DFT results

With r²SCAN+U, we obtain for LiFeH$_{2}$P$_{2}$O$_{6}$ (No. 122) an electrons per atom (filled shells, Fe 3d) of 5.6, a band centre from the valence band top (filled shells, Fe 3d) of -5.56 eV, an electrons per atom (filled shells, H 1s) of 1.0, a band centre from the valence band top (filled shells, H 1s) of -3.57 eV, an electrons per atom (filled shells, P 3p) of 1.4 and a band centre from the valence band top (filled shells, P 3p) of -5.13 eV.

With r²SCAN, we obtain for Sr2CaBiO6 (R-3) an electrons per atom (filled shells, Bi 6s) of 0.9, a band centre from the Fermi level (filled shells, Bi 6s) of -7.87 eV, an electrons per atom (filled shells, Bi 6p) of 1.1, a band centre from the Fermi level (filled shells, Bi 6p) of -3.31 eV, an electrons per atom (filled shells, O 2p) of 5.1 and a band centre from the Fermi level (filled shells, O 2p) of -1.28 eV.